Computed values

EAM (force field) gives Co2PtNi2 (I4/mmm) a unit cell volume of 116.3 Å³ and a number of atoms in the cell of 10.
r²SCAN+U predicts that LiFe3O4 (P-1) has a unit cell volume (8 atoms) of 76.08 Å³ and a volume per atom of 9.510 Å³.
PBE predicts that Y2Co12Ge7 (P-6) has a unit cell volume (Z = 1) of 283.9 Å³ and a volume per atom of 13.52 Å³.
r2SCAN gives LuScTe2Se2 (C2/c) a unit cell volume of 654.2 Å³ and a number of formula units Z of 4.
PBEsol predicts that In4GaPSb4 (R3m) has a unit cell volume (hexagonal axes) of 950.6 Å³ and a number of formula units Z of 3.
PBEsol gives PrSc3B4O12 (R32) a unit cell volume (hexagonal axes, Z = 3) of 657.6 Å³ and a volume per atom of 10.96 Å³.
MEAM (force field) gives Mn2Fe3Ni7 (Fmmm) a unit cell volume of 550.7 Å³, a number of atoms in the cell of 48 and a volume per atom of 11.47 Å³.
r²SCAN+rVV10 predicts that Na2BiTaO6 (P21/c) has a unit cell volume of 241.2 Å³ and a number of formula units Z of 2.
r2SCAN predicts that YHPo (P-6m2) has a unit cell volume (Z = 1) of 62.61 Å³.
PBEsol gives Li2SrAsP (I4mm) a unit cell volume (10 atoms) of 191.6 Å³.
r2SCAN gives BaTiRuAs2 (I-4m2) a unit cell volume (10 atoms) of 219.7 Å³.
r2SCAN gives CsHg2TlTeSe3 (P1) a unit cell volume (8 atoms) of 297.9 Å³.
r2SCAN gives SiO2 (I-42d) a unit cell volume of 400.0 Å³ and a number of atoms in the cell of 36.
HSE06 predicts that Nb6MnMg (Pm-3) has a unit cell volume (8 atoms) of 135.3 Å³ and a volume per atom of 16.91 Å³.
PET-OMat-S+D3(BJ) (machine-learned potential) gives RbKLa2Se4 (C2/m) a unit cell volume of 518.2 Å³ and a number of formula units Z of 2.
r2SCAN gives HgPt3O6 (Cmmm) a unit cell volume of 238.8 Å³ and a number of atoms in the cell of 20.
HSE06 predicts that HfTiCo2W2 (Imm2) has a unit cell volume of 181.1 Å³ and a number of formula units Z of 2.
HISS predicts that TiRhZn (P4mm) has a unit cell volume (6 atoms) of 86.79 Å³ and a volume per atom of 14.47 Å³.
r²SCAN+U predicts that Eu2CrTaO6 (Pn-3) has a unit cell volume (Z = 4) of 489.6 Å³.
PBE predicts that YV2Si2 (I4/mmm) has a unit cell volume (10 atoms) of 166.4 Å³ and a volume per atom of 16.64 Å³.
r²SCAN+rVV10 predicts that LiSc2PaSe6 (R3) has a unit cell volume (hexagonal axes, 30 atoms) of 753.9 Å³.
PBEsol predicts that La2Al3Si (Pmm2) has a unit cell volume (Z = 1) of 140.7 Å³ and a volume per atom of 23.45 Å³.
HSE06 gives Pb3TiO6 (R3) a unit cell volume (hexagonal axes, Z = 3) of 572.7 Å³ and a volume per atom of 19.09 Å³.
r2SCAN gives LaMg2Ni9 (R-3m) a unit cell volume (hexagonal axes, 36 atoms) of 482.4 Å³.